DFT results

r2SCAN+U gives CeMnO4Rb (Imma, No. 74) an energy above hull of 264 meV/atom and a density of 5.11 g/cm³.